[DFT-r2SCAN] Ti5GaSb3 (P63/mcm): unit cell volume = 320.8 Å³, number of formula units Z = 2
[optB88-vdW] YScCuAg (F-43m): unit cell volume = 330.7 Å³, number of atoms in the cell = 16
[DFT-r2SCAN] Al2PN (R3m): unit cell volume (hexagonal axes, Z = 3) = 179.7 Å³
[MACE-MPA-0 (machine-learned potential)] La2NiIn4Ge2 (I4/mmm): unit cell volume (Z = 2) = 440.6 Å³
[DFT (LDA)] VNbCN (P3m1): unit cell volume = 37.67 Å³, number of formula units Z = 1, volume per atom = 9.418 Å³
[DFT-r2SCAN] RhHfO2(BO3) (Cc): unit cell volume = 333.1 Å³, number of formula units Z = 4, volume per atom = 10.41 Å³
[DFT-PBE] indium monoselenide (I4/mcm): unit cell volume = 462.3 Å³, number of atoms in the cell = 16
[r2SCAN+rVV10] CsInGa2Cl8 (P-3): unit cell volume (12 atoms) = 372.2 Å³, volume per atom = 31.02 Å³
[rev-vdW-DF2] SbICl6 (P-421m): unit cell volume = 532.2 Å³, number of formula units Z = 2
[r2SCAN+rVV10] Au2Se (P4/nmm): unit cell volume = 143.9 Å³, number of formula units Z = 2
[r2SCAN+U] NiPd2F6 (P21/c): unit cell volume = 232.7 Å³, number of formula units Z = 2, volume per atom = 12.93 Å³
[PET-MAD-S 1.6 (machine-learned potential)] In3AsSb2 (I-4m2): unit cell volume (12 atoms) = 391.9 Å³